Simulation summary

We ran r²SCAN on Gd (R-3m) and found that its logarithmic derivative of the magnetic moment with respect to volume is 0.06 and its B is 38.0 GPa. In the lab, Gd (P63/mmc) shows a bulk modulus of 38.3 GPa (298 K, isothermal).

When Mn<sub>3</sub>FeB<sub>3</sub>C (Pm) (ε<sub>biax</sub> = +0.8% in the (001) plane) is calculated with r²SCAN, the DOS within ~0.2 eV of E<sub>F</sub> is 0.434 states/eV per atom, the degree of spin polarisation around E<sub>F</sub> is -6.03 % and the highest spin magnetic moment among all atomic sites is 2.479 Bohr magnetons.

We ran r²SCAN on the (001) Sr<sub>2</sub>Au<sub>3</sub>Ga<sub>4</sub>Si surface (P-4m2) (terminated by Au over 2 Ga) and found that its WF is 4.68 eV.

We ran SevenNet-0 (machine-learned potential) on PtGeSi (P4/nmm) and found that its arithmetic mean of the Voigt and Reuss shear moduli is 21.03 GPa, its VRH Young's modulus is 59.58 GPa, its C<sub>11</sub> is 160.7 GPa, its C<sub>12</sub> is 103.8 GPa, its C<sub>13</sub> is 104.6 GPa and its C<sub>33</sub> is 130.5 GPa.

When CaCrIrO<sub>6</sub> (P-31c) is calculated with r2SCAN with spin–orbit coupling, the orbital magnetic moment of chromium with spins along [120] is -0.080 Bohr magnetons and the orbital magnetic moment of oxygen with spins along [120] is 0.008 Bohr magnetons.

We ran SCAN+rVV10 on InGaPSb (Pmn2<sub>1</sub>) and found that its calculated band gap E<sub>g</sub> is 0.00 eV.

We ran LDA on an atomically thin sheet of ZrSn<sub>3</sub>Se<sub>8</sub> (P2/m) (1L nanosheet) and found that its E<sub>vac</sub> − E<sub>VBM</sub> is 6.36 eV.

When NpSn<sub>3</sub> (Pm-3m) is calculated with r²SCAN, the DOS at the Fermi level is 0.60 per eV per atom.

We ran r2SCAN+rVV10 on the (001) Zn<sub>2</sub>Sn<sub>2</sub>Sb<sub>3</sub>As surface (C2) (terminated by half a plane of Sb over Zn, from the bulk band edges) and found that its conduction band minimum below the vacuum level is 4.38 eV.

We ran r2SCAN+rVV10 on a-Ge<sub>32</sub>As<sub>33</sub>Se<sub>35</sub> (at.%) (remark: a learned potential made the glass) and found that its density (d) is 4.713 g cm⁻³, its Young's modulus is 28.923 GPa, its CN_avg is 2.957, its mean bond distance is 2.456 Å and its ΔE<sub>form</sub> is -0.039 eV per atom.

We ran PBEsol on ScRhZn<sub>2</sub>Cd<sub>2</sub> (Imm2) and found that its V/N is 16.5 Å^3/atom.

We ran HSE06 on PaSbTe (P4/nmm) and found that its calculated band gap E<sub>g</sub> is 0.00 eV.

We ran r²SCAN on NaBeZnAs<sub>2</sub> (C2/m) and found that its E<sub>hull</sub> is 51 meV/atom, its cohesive energy E<sub>c</sub> is 2.78 eV per atom and its theoretical density is 4.49 g cm⁻³.

When Sc6Te5BrS6 (P-1) (far pair) is calculated with r²SCAN (remark: doubtful), the binding energy E<sub>b</sub> of the defect pair (negative for attraction) is -0.139 eV.

We ran r2SCAN+U on Li<sub>3</sub>Fe<sub>2</sub>O<sub>5</sub> (Cc) and found that its theoretical density is 4.07 g cm⁻³ and its energy relative to competing phases is 16 meV/atom.

We ran r²SCAN on Mn<sub>2</sub>GaCr<sub>3</sub>S<sub>8</sub> (R-3m) (remark: without LO-TO splitting) and found that its highest phonon wavenumber at q = 0 (without LO–TO splitting) is 372 cm-1.

We ran r2SCAN+rVV10 on C12H8CuN6O7 (C2/c) and found that its single-crystal elastic constant C44 is 6.6 GPa, its single-crystal elastic constant C55 is 16.8 GPa, its single-crystal elastic constant C66 is 8.0 GPa, its single-crystal elastic constant C15 is -3.6 GPa, its single-crystal elastic constant C25 is -1.4 GPa and its single-crystal elastic constant C35 is -13.3 GPa.

We ran r2SCAN+U on Cu<sub>4</sub>O(SeO<sub>3</sub>)<sub>3</sub> (P-1) and found that its mean Bader effective charge Q<sub>B</sub> of Cu is 1.25 e, its mean Bader effective charge Q<sub>B</sub> of Se is 2.07 e and its mean Bader effective charge Q<sub>B</sub> of O is -1.12 e.

We ran MEAM (force field) on Cr<sub>3</sub>Fe (R-3m) and found that its bulk elastic modulus is 199 GPa.

We ran r2SCAN+SOC on Sn<sub>2</sub>WMoTe<sub>8</sub> (P3m1) and found that its DOS within ~0.4 eV of E<sub>F</sub> is 0.371 states/eV per atom.

When Li2MnVF6 (R3) is calculated with r2SCAN+U, the avg. spin mag. moment per Mn (own + induced) is 5 Bohr magnetons and the avg. spin mag. moment per V (own + induced) is 3 Bohr magnetons.

When MoTe<sub>2</sub> (P6<sub>3</sub>mc) is calculated with r2SCAN+rVV10, the NN Mo–Te separation is 2.72 Å.

We ran r²SCAN on LaMg3 (Fm-3m) and found that its G is 29.0 GPa, its Young's modulus is 69.6 GPa, its Poisson's ratio is 0.20, its theoretical density is 3.33 g cm⁻³, its B is 38.5 GPa and its universal anisotropy is 0.65.

We ran r2SCAN+rVV10 with HSE06 band edges on the Pa-3 SrN<sub>2</sub>O<sub>6</sub> (111)/P6<sub>3</sub>/mmc GaS (0001) heterojunction and found that its valence-band offset (SrN<sub>2</sub>O<sub>6</sub> minus GaS) is -3.64 eV and its conduction-band offset (SrN<sub>2</sub>O<sub>6</sub> minus GaS) is -0.13 eV.